First-principles data

When K5AuCl4 in C2/m is calculated with hybrid DFT (HSE06), the computed VBM–CBM gap is 3.96 eV.
When trigonal Ga2Ni3Fe in P-3m1, trigonal is calculated with DFT (r2SCAN), the computed VBM–CBM gap is 0.00 eV.
When monoclinic Pt2MnSe6 in C2/m, monoclinic (ferromagnetic (110) sheets with alternating magnetization) is calculated with r2SCAN+rVV10, the computed VBM–CBM gap is 0.00 eV.
We ran hybrid DFT (HSE06) on RaFeO3 in R3m and found that its computed VBM–CBM gap is 2.00 eV.
When rhombohedral Ta3C2 in R-3m, rhombohedral is calculated with HISS+SOC, the computed VBM–CBM gap is 0.00 eV.
We ran hybrid DFT (HSE06) on monoclinic neodymium sulfate in C2/c, monoclinic (remark: 4f levels left out) and found that its computed VBM–CBM gap is 7.27 eV.
We ran hybrid DFT (HSE06) on TiSn2O6 in P-421m and found that its computed VBM–CBM gap is 3.26 eV.
When cubic AlBa3O in Pm-3m, cubic (constrained to the Ca3AlO lattice) is calculated with hybrid DFT (HSE06), the computed VBM–CBM gap is 0.00 eV.
We ran hybrid DFT (HSE06) on hexagonal W8Sn5O22 in P63/m, hexagonal and found that its computed VBM–CBM gap is 2.35 eV.
When tetragonal BaSe2S in P-421m, tetragonal (-3% strain applied along the [100] axis) is calculated with mBEEF, the computed VBM–CBM gap is 1.53 eV.
We ran GW (G0W0 from r2SCAN) on rhombohedral potassium hexachlorocadmate in R-3c, rhombohedral (-3% equibiaxial strain in (0001)) and found that its computed VBM–CBM gap is 6.85 eV.
When melilite-type Be2Nd2SiO7 is calculated with hybrid DFT (HSE06) (remark: 4f levels left out), the computed VBM–CBM gap is 6.70 eV.